MgPdSn [No. 189]
functional: r2SCAN
density of states at the Fermi energy including spin-orbit interaction: 0.28 per eV per atom

LaSc<sub>2</sub>P<sub>3</sub> [No. 164]
functional: r2SCAN
Sc quadrupolar coupling constant C<sub>Q</sub> (absolute value): 0.643 MHz
highest Sc NQR frequency: 0.138 MHz

Cu<sub>4</sub>MnSi<sub>2</sub>S<sub>7</sub> [No. 1], neutral S vacancy (site 2 of 4), 28-atom supercell, referenced to the pure elements
functional: PBEsol
defect formation energy: 2.8 eV

Ga<sub>2</sub>Al<sub>6</sub>B<sub>8</sub>CN<sub>15</sub> [No. 1]
functional: TM
remark: doubtful: the moment doesn't fit the electron count, so bands are partly filled on this k-mesh
computed widest DOS gap near the Fermi level E<sub>F</sub>: 2.717 eV
computed energy separation between the highest filled and lowest empty states: 0.000 eV